Simulation summary

Calculations on CuAuZn5 (space group Imma, orthorhombic) with DFT-r2SCAN yield a 3d-projected electron count per Cu site in the occupied bands of 9.8, an occupied Cu 3d band centre relative to EF of -3.47 eV, a 5d-projected electron count per Au site in the occupied bands of 9.8, an occupied Au 5d band centre relative to EF of -5.14 eV, a 3d-projected electron count per Zn site in the occupied bands of 10 and an occupied Zn 3d band centre relative to EF of -7.81 eV.

Calculations on La5Tl3 (space group I4/mcm) with DFT-r2SCAN yield a 6p-projected electron count per Tl site in the occupied bands of 2.2 and an occupied Tl 6p band centre relative to EF of -1.16 eV.

With r2SCAN with HSE06 band edges, we obtain for Sn vacancy in spinel Sn3N4 (space group Fd-3m) (site 16d at 0.5 0.5 0.5, in equilibrium with the phases into which the crystal would decompose) (remark: further charges may be stable) an E_f(q = +4, EF = E_VBM) of 2.64 eV, an E_f(q = +3, EF = E_VBM) of 3.13 eV, an E_f(q = +2, EF = E_VBM) of 3.75 eV, an E_f(q = +1, EF = E_VBM) of 5.33 eV, an E_f(q = 0, EF = E_VBM) of 6.73 eV and an E_f(q = -1, EF = E_VBM) of 8.78 eV.

As measured, LiMnFeF6 (P321) has a Curie temperature of 112.7 K (β, ferrimagnet; ordering of 2d sublattice, 1a Fe unsplit to 4.2 K, Mössbauer spectroscopy). Calculations on LiMnFeF6 (space group P321) with r2SCAN+U yield a Curie temperature of 224 K, a magnetic transition temperature (MFA) of 322 K, a TCW of -361 K and a magnon band width of 35 meV.

Calculations on Ga2SeO6 (space group P42/mnm, tetragonal) with DFT-r2SCAN yield an E_above_hull of 60 meV atom⁻¹, a cohesive energy of 4.17 eV/atom and a mass per unit volume of 6.03 g/cc.

Calculations on Pn-3m SiC2N4(110) on Pm-3m Ca3SnO(110) with r2SCAN+rVV10 yield a work per unit area to separate the interface into two free surfaces of 1.24 J/m2 and a shortest film–substrate distance of 2.42 Å.

Calculations on PbCd5Te6 (space group R3, rhombohedral) with SevenNet-0 (machine-learned potential) yield a C44 of 6.87 GPa, a polycrystalline Poisson's ratio ν (Hill average) of 0.391, a polycrystalline P-wave velocity of 2.799 km/s, an aggregate shear-wave velocity VS of 1.183 km/s and a Debye temperature from elastic wave velocities of 118.4 K.

Calculations on YNb3O6 (space group P6322, hexagonal) with DFT-r2SCAN yield an atomic volume of 13.0 Å^3/atom.